Computed values

Compound  Symmetry  System  Functional  Remark  ΔE_sub [eV]
Hf2SnS5Se  P3m1  Te substituting for Se, 1 in 4  mBEEF  doubtful: it includes the strain energy of another functional's geometry  0.87
In₃Al₃PAs₅  Pm  As-site Si (site 3 of 5), 1 in 10  r2SCAN+rVV10  -  1.78